First-principles data

orthorhombic GaAgY3 (Cmcm, #63) | DFT (r2SCAN) | elastic constant (C44) 41.6 GPa | elastic constant (C55) 31.5 GPa | elastic constant (C66) 43.1 GPa
monoclinic K2Mo2O5(C2O4)2·2H2O (P2_1/c, #14) | r2SCAN+U+rVV10 | elastic constant (C44) 11.8 GPa | elastic constant (C55) 15.2 GPa | elastic constant (C66) 20.1 GPa | elastic constant (C15) 9.6 GPa | elastic constant (C25) -3.1 GPa | elastic constant (C35) 7.5 GPa
orthorhombic Cu4ZrSc2Si4 (Immm, #71) | DFT (r2SCAN) | elastic constant (C11) 256 GPa | elastic constant (C12) 88.2 GPa | elastic constant (C13) 67.3 GPa | elastic constant (C22) 250 GPa | elastic constant (C23) 78.6 GPa | elastic constant (C33) 272 GPa
γ-Ag3SI | DFT (r2SCAN) | elastic constant (C15) 0.0 GPa
monoclinic Pt4CoLa7 (Cm, #8) | DFT (r2SCAN) | elastic constant (C44) 6.7 GPa | elastic constant (C55) 13.0 GPa | elastic constant (C66) 22.0 GPa | elastic constant (C15) 0.0 GPa | elastic constant (C25) 2.8 GPa | elastic constant (C35) 1.5 GPa
hexagonal CuAgY2O4 (P-6m2, #187) | DFT (r2SCAN) | elastic constant (C11) 185 GPa | elastic constant (C12) 65.4 GPa | elastic constant (C13) 85.3 GPa | elastic constant (C33) 275 GPa | elastic constant (C44) 11.2 GPa
LaY5Al6 (Immm) | DFT (r2SCAN) | elastic constant (C11) 132 GPa | elastic constant (C13) 3.3 GPa | elastic constant (C22) 79.6 GPa | elastic constant (C23) 50.5 GPa | elastic constant (C33) 133 GPa
rhombohedral PtPbF6 (R-3m, #166) | DFT (r2SCAN) | elastic constant (C11) 82.5 GPa | elastic constant (C12) 58.0 GPa | elastic constant (C13) 49.7 GPa | elastic constant (C33) 150 GPa | elastic constant (C44) 26.0 GPa | elastic constant (C14) -0.3 GPa
triclinic C23H29O4P (P1, #1) | r2SCAN+rVV10 | elastic constant (C44) 3.7 GPa | elastic constant (C55) 5.8 GPa | elastic constant (C66) 3.2 GPa | elastic constant (C14) -1.1 GPa | elastic constant (C15) 0.5 GPa | elastic constant (C16) 0.9 GPa
monoclinic Hf3Ca2S8 (C2/m, #12) | DFT (r2SCAN) | elastic constant (C46) 2.7 GPa
orthorhombic W6VNb (Cmmm, #65) | DFT (r2SCAN) | elastic constant (C44) 152 GPa | elastic constant (C55) 112 GPa | elastic constant (C66) 115 GPa
rhombohedral ScCu3S3 (R-3, #148) | DFT (r2SCAN) | elastic constant (C15) -7.5 GPa
C3H5KO4 (P21/c) | r2SCAN+rVV10 | elastic constant (C11) 37.7 GPa | elastic constant (C12) 17.5 GPa | elastic constant (C13) 22.5 GPa | elastic constant (C22) 43.0 GPa | elastic constant (C23) 17.9 GPa | elastic constant (C33) 37.9 GPa
triclinic MnV3Sb2P6O24 (P1, #1) | r2SCAN+U | elastic constant (C45) 1.3 GPa | elastic constant (C46) 0.7 GPa | elastic constant (C56) -1.7 GPa
orthorhombic In2SrS4 (Fddd, #70) | r2SCAN+rVV10 | elastic constant (C11) 103 GPa | elastic constant (C12) 26.0 GPa | elastic constant (C13) 22.8 GPa | elastic constant (C22) 60.0 GPa | elastic constant (C23) 24.2 GPa | elastic constant (C33) 68.0 GPa
orthorhombic Ga9Ni2Y3 (Immm, #71) | DFT (r2SCAN) | elastic constant (C44) 71.9 GPa | elastic constant (C55) 85.8 GPa | elastic constant (C66) 50.6 GPa